r2SCAN run on BiTlNa₂ [Pmmn, No. 59] finished: volumetric mass density = 6.75 g/cm³, energy relative to the most stable decomposition products = -31 meV/atom, cohesive energy per atom = 2.01 eV per atom
revPBE run on tetragonal Pt₂Si, +1.5% biaxial strain in the (001) plane finished: density of states within about 0.2 eV of the Fermi energy = 0.349 states/eV per atom, average v_F = 7.890 10⁵ m/s, elastic strain energy = 6.860 meV/atom, average in-plane normal stress (+ tensile, − compressive) = 4.383 GPa
PBEsol run on Al3GaN4 [P-4m2] (remark: without LO-TO splitting) finished: maximum zone-center phonon frequency (no LO-TO splitting) = 812 1/cm
r2SCAN run on FeSrO₂F [Imma, No. 74] finished: maximum on-site magnetic moment = 3.77 Bohr magnetons, magnetisation μ_0M = 0.00 T, min(E_non-FM) − E_FM = -217 meV per magnetic atom